Computed values

Q: What does r2SCAN+rVV10 give for Ba2SrAl2Sb4 (C2/m)?
A: The EFG tensor eigenvalue Vzz for Ba is -1.15 ×10²¹ V/m², the asymmetry parameter of the electric field gradient at Ba is 0.80, the magnitude of CQ(Ba) is 6.58 MHz, the highest ν_NQR(Ba) is 3.63 MHz, the EFG tensor eigenvalue Vzz for Sr is 5.72 ×10²¹ V/m² and the asymmetry parameter of the electric field gradient at Sr is 0.04.